DFT results

compound; symmetry; method; calculated bandgap energy [eV]
NbPt2V; P4/mmm, tetragonal; r²SCAN+rVV10; 0.0